First-principles data

## InGa7 [I4/mmm, tetragonal]
HSE results
conventional cell volume: 313.9 Å³
number of atoms in the cell: 16

## L12 Zr3Al
r²SCAN results
conventional cell volume: 83.84 Å³
number of atoms in the cell: 4

## Sr5Cr2O7 [Immm, orthorhombic]
r²SCAN results
conventional cell volume (Z = 2): 424.2 Å³
volume per atom: 15.15 Å³

## ZrRuCl6 [P31m, trigonal]
DFT-LDA results
conventional cell volume: 180.6 Å³
number of formula units Z: 1

## hexagonal PtSn
PET-MAD (a learned potential that was trained on r²SCAN), at its own relaxed structure and not DFT's results
conventional cell volume: 81.04 Å³
number of atoms in the cell: 4

## Lu2Ni2Al [Immm]
r²SCAN results
conventional cell volume: 174.8 Å³
number of atoms in the cell: 10

## NiRhZn2 [Fm-3m, cubic]
r²SCAN results
conventional cell volume (16 atoms): 199.8 Å³

## PtCu2Al [P4/mmm, tetragonal]
HSE results
conventional cell volume (Z = 1): 52.81 Å³
volume per atom: 13.20 Å³

## Ga5P4Sb [I-4m2, tetragonal]
GGA-PBEsol results
conventional cell volume (20 atoms): 431.9 Å³

## Ag5Sn [C2/m]
PET-OMat-S (machine-learned potential) results
conventional cell volume: 226.1 Å³
number of formula units Z: 2

## K2SrIn [P4/mmm, tetragonal]
r²SCAN+SOC results
conventional cell volume: 203.6 Å³
number of atoms in the cell: 4

## Zr5Te2S2 [C2/m, monoclinic]
PET-OMat-S (machine-learned potential) results
conventional cell volume (Z = 2): 407.1 Å³